Simulation summary

When W3TaO8 (P2/m) is calculated with PET-OMAD-S (machine-learned potential), the cell volume (12 atoms) is 133.8 Å³ and the volume per atom is 11.15 Å³.
When rhombohedral La3Zn3Si2Ge (R32) is calculated with HSEsol, the unit-cell volume (hexagonal axes) is 601.1 Å³ and the number of atoms in the cell is 27.